r²SCAN run on Au₄Pd₅Mg₄ in I4/m, tetragonal finished: interband imaginary permittivity ε″ at 3 eV = 9.0, interband imaginary permittivity ε″ at 5 eV = 4.8
r²SCAN run on In₁₂Ag₆Ba in R-3m, rhombohedral finished: interband imaginary permittivity ε″ at 3 eV = 6.9, interband imaginary permittivity ε″ at 5 eV = 1.8
r²SCAN run on Sr2Pd8P in Amm2 finished: interband imaginary permittivity ε″ at 3 eV = 9.5, interband imaginary permittivity ε″ at 5 eV = 4.6
r²SCAN run on PtScSr in P4/nmm, tetragonal finished: interband imaginary permittivity ε″ at 0.5 eV = 41, interband imaginary permittivity ε″ at 0.75 eV = 26, interband imaginary permittivity ε″ at 1 eV = 13, interband imaginary permittivity ε″ at 1.25 eV = 15, interband imaginary permittivity ε″ at 1.5 eV = 24, interband imaginary permittivity ε″ at 2 eV = 13
r²SCAN run on V₄CP₂N in P-3m1, trigonal finished: interband imaginary permittivity ε″ at 3 eV = 16, interband imaginary permittivity ε″ at 5 eV = 11
r²SCAN run on Rh₂LaSb in Pnma, orthorhombic finished: interband imaginary permittivity ε″ at 3 eV = 13, interband imaginary permittivity ε″ at 5 eV = 8.5
r2SCAN+rVV10 run on Bi₆PtPd₂ in P-31m, trigonal finished: interband imaginary permittivity ε″ at 3 eV = 9.9, interband imaginary permittivity ε″ at 5 eV = 5.1
r²SCAN run on PtIn3 in Pnma finished: interband imaginary permittivity ε″ at 3 eV = 13, interband imaginary permittivity ε″ at 5 eV = 6.2
r²SCAN run on AuPdRhLa₂ in P2₁/m, monoclinic finished: interband imaginary permittivity ε″ at 0.5 eV = 61, interband imaginary permittivity ε″ at 0.75 eV = 39, interband imaginary permittivity ε″ at 1 eV = 28, interband imaginary permittivity ε″ at 1.25 eV = 20, interband imaginary permittivity ε″ at 1.5 eV = 19, interband imaginary permittivity ε″ at 2 eV = 17
r²SCAN run on NiV₂Si in P4/mmm, tetragonal finished: interband imaginary permittivity ε″ at 3 eV = 16, interband imaginary permittivity ε″ at 5 eV = 13
r2SCAN+rVV10 run on EuIn2As2 in P63/mmc finished: interband imaginary permittivity ε″ at 3 eV = 15, interband imaginary permittivity ε″ at 5 eV = 11
r²SCAN run on In₂Cu₂Pt₂ZrHf in P-4m2, tetragonal finished: interband imaginary permittivity ε″ at 0.5 eV = 0.42, interband imaginary permittivity ε″ at 0.75 eV = 0.49, interband imaginary permittivity ε″ at 1 eV = 16, interband imaginary permittivity ε″ at 1.25 eV = 43, interband imaginary permittivity ε″ at 1.5 eV = 34, interband imaginary permittivity ε″ at 2 eV = 15
r²SCAN run on Cu₅La₂Si₃ in Ibam, orthorhombic finished: interband imaginary permittivity ε″ at 0.5 eV = 95, interband imaginary permittivity ε″ at 0.75 eV = 45, interband imaginary permittivity ε″ at 1 eV = 32, interband imaginary permittivity ε″ at 1.25 eV = 22, interband imaginary permittivity ε″ at 1.5 eV = 14, interband imaginary permittivity ε″ at 2 eV = 9.7
r²SCAN run on GaCo₂Y₂ in Immm, orthorhombic finished: interband imaginary permittivity ε″ at 0.5 eV = 36, interband imaginary permittivity ε″ at 0.75 eV = 25, interband imaginary permittivity ε″ at 1 eV = 25, interband imaginary permittivity ε″ at 1.25 eV = 28, interband imaginary permittivity ε″ at 1.5 eV = 25, interband imaginary permittivity ε″ at 2 eV = 20
r²SCAN run on Ir₅Ru in Cmmm, orthorhombic finished: interband imaginary permittivity ε″ at 0.5 eV = 83, interband imaginary permittivity ε″ at 0.75 eV = 58, interband imaginary permittivity ε″ at 1 eV = 49, interband imaginary permittivity ε″ at 1.25 eV = 41, interband imaginary permittivity ε″ at 1.5 eV = 38, interband imaginary permittivity ε″ at 2 eV = 37
r²SCAN run on Pd5Cu2Sn in I4/mmm finished: interband imaginary permittivity ε″ at 0.5 eV = 66, interband imaginary permittivity ε″ at 0.75 eV = 66, interband imaginary permittivity ε″ at 1 eV = 56, interband imaginary permittivity ε″ at 1.25 eV = 36, interband imaginary permittivity ε″ at 1.5 eV = 28, interband imaginary permittivity ε″ at 2 eV = 17